Simulation summary

Compound  Symmetry  Theory  Result  measured
rhombohedral Zr6NS  R32, no. 155  r²SCAN  E_hull 50 meV per atom; cohesive energy per atom 6.18 eV/atom; density of states at the Fermi energy 0.58 per eV per atom; band-structure Sommerfeld coefficient γ_band 10.96 mJ/(mol K²); D_calc 6.14 g/cm^3  -
orthorhombic AlZnLa  Imma, no. 74  r²SCAN  E_hull 27 meV per atom; cohesive energy per atom 3.45 eV/atom; density of states at the Fermi energy 0.55 per eV per atom; band-structure Sommerfeld coefficient γ_band 3.87 mJ/(mol K²); D_calc 5.94 g/cm^3  -
6R-plumbous iodide (PbI2)  -  r2SCAN+rVV10  CV,m at 50 K 55.5 J/(mol K); CV,m at 100 K 69.0 J/(mol K); CV,m at 200 K 73.2 J/(mol K); CV,m at 298 K 74.1 J/(mol K); CV,m at 600 K 74.7 J/(mol K); CV,m at 1000 K 74.7 J/(mol K)  PbI2 (P-3m1): heat capacity 77.4 J/(mol K) (298 K)
monoclinic AgTbBaS3  C2/m, no. 12  r2SCAN+rVV10  lattice vibrational entropy at 50 K 38.4 J/(mol K); lattice vibrational entropy at 100 K 91.8 J/(mol K); lattice vibrational entropy at 200 K 174.0 J/(mol K); lattice vibrational entropy at 298 K 228.6 J/(mol K); lattice vibrational entropy at 600 K 330.6 J/(mol K); lattice vibrational entropy at 1000 K 406.2 J/(mol K)  -
tetragonal Bi2Pd15Sr3  P4/mmm, no. 123  r2SCAN, harmonic, at constant volume  harmonic vibrational heat capacity at 298 K calculated with r2SCAN 488 J/(mol K)  -
rhombohedral Ba7GaB6O18  R-3, no. 148  r²SCAN  lattice vibrational entropy at 50 K 83 J/(mol K); lattice vibrational entropy at 100 K 240 J/(mol K); lattice vibrational entropy at 200 K 512 J/(mol K); lattice vibrational entropy at 298 K 720 J/(mol K); lattice vibrational entropy at 600 K 1168 J/(mol K); lattice vibrational entropy at 1000 K 1542 J/(mol K)  -
monoclinic K2Cr2O7 (bichromate of potash)  C2/c, no. 15  r²SCAN  lattice vibrational entropy at 50 K 38 J/(mol K); lattice vibrational entropy at 100 K 103 J/(mol K); lattice vibrational entropy at 200 K 206 J/(mol K); lattice vibrational entropy at 298 K 282 J/(mol K); lattice vibrational entropy at 600 K 441 J/(mol K); lattice vibrational entropy at 1000 K 572 J/(mol K)  K2Cr2O7 (α, P-1): standard entropy 291.2 J/(mol K) (298 K)
tetragonal Ca2SrF6  I4/mmm, no. 139  r²SCAN  CV,m at 50 K 27.0 J/(mol K); CV,m at 100 K 96.3 J/(mol K); CV,m at 200 K 172.8 J/(mol K); CV,m at 298 K 198.9 J/(mol K); CV,m at 600 K 217.8 J/(mol K); CV,m at 1000 K 222.3 J/(mol K)  -